Calculated properties

Calculations on Ti3Rh5 [P4/mmm] with PBEsol yield a unit cell volume of 114.9 Å³ and a number of atoms in the cell of 8.

With r²SCAN+rVV10, we obtain for Ca3C16Br2 [R-3m] a unit cell volume (hexagonal axes, 63 atoms) of 827.2 Å³.

With r2SCAN, we obtain for Ti2NbAl [I4/mmm] a unit cell volume (8 atoms) of 134.8 Å³.

Calculations on RuCd2H6 [Fm-3m] with r2SCAN yield a unit cell volume (36 atoms) of 325.1 Å³ and a volume per atom of 9.030 Å³.

With r2SCAN, we obtain for Ti2Ni4Cu3 [P-3m1] a unit cell volume (Z = 1) of 106.3 Å³.

With r2SCAN, we obtain for ordered Sn1.5Si1.5N4 [Cc] a unit cell volume (56 atoms) of 747.5 Å³.

With PBEsol, we obtain for ordered GaSb0.5P0.5 [P-4m2] a unit cell volume of 96.25 Å³, a number of atoms in the cell of 4 and a volume per atom of 24.06 Å³.

With r2SCAN, we obtain for Cu2HgGeSe3Te [Amm2] a unit cell volume (32 atoms) of 787.3 Å³.

Calculations on L10 NiPd with LDA yield a unit cell volume of 24.52 Å³, a number of atoms in the cell of 2 and a volume per atom of 12.26 Å³.

With HSE06, we obtain for CuAlSnSe4 [I-4] a unit cell volume of 355.3 Å³, a number of atoms in the cell of 14 and a volume per atom of 25.38 Å³.

With PET-OMat-S+D3(BJ) (machine-learned potential), we obtain for Sn2SSe3 [Cm] a unit cell volume of 300.7 Å³, a number of formula units Z of 2 and a volume per atom of 25.06 Å³.

With TM, we obtain for Sc4NiCu3 [P4/mmm] a unit cell volume of 131.5 Å³ and a number of atoms in the cell of 8.

With PBEsol, we obtain for stannite Cu2CdSnSe4 [I-42m] a unit cell volume (16 atoms) of 385.3 Å³.

Calculations on Ba2Pt3CuSn4 [P-4m2] with r²SCAN+D3(BJ)+SOC yield a unit cell volume of 236.1 Å³ and a number of atoms in the cell of 10.

Calculations on D022 niobium trialuminide with PBEsol yield a unit cell volume (Z = 2) of 125.5 Å³ and a volume per atom of 15.69 Å³.

With PET-OMAD-S (machine-learned potential), we obtain for calcite-type magnesium carbonate a unit cell volume (hexagonal axes) of 279.2 Å³ and a number of formula units Z of 6.

With PBE, we obtain for TiSiC2 [P63mc] a unit cell volume of 94.57 Å³ and a number of formula units Z of 2.

Calculations on SnTe [P63/mmc] with optB88-vdW yield a unit cell volume (Z = 2) of 139.8 Å³ and a volume per atom of 34.94 Å³.

Calculations on Cs2KRhF6 [Fm-3m] with LDA yield a unit cell volume of 682.2 Å³ and a number of atoms in the cell of 40.

With MACE-MPA-0 (machine-learned potential), we obtain for lithium oxide [Pnma] a unit cell volume of 97.15 Å³ and a number of atoms in the cell of 12.

With PBE, we obtain for Hf2Si3CGe4 [R3m] a unit cell volume (hexagonal axes) of 544.2 Å³ and a number of atoms in the cell of 30.

Calculations on In2WO4 [P212121] with r²SCAN+rVV10 yield a unit cell volume of 520.5 Å³, a number of atoms in the cell of 28 and a volume per atom of 18.59 Å³.

With BLYP, we obtain for RbNaZnO2 [I4mm] a unit cell volume (10 atoms) of 216.8 Å³ and a volume per atom of 21.68 Å³.

Calculations on GaIn3O6 [R3] with MACE-MPA-0 (machine-learned potential) yield a unit cell volume (hexagonal axes) of 370.1 Å³, a number of formula units Z of 3 and a volume per atom of 12.34 Å³.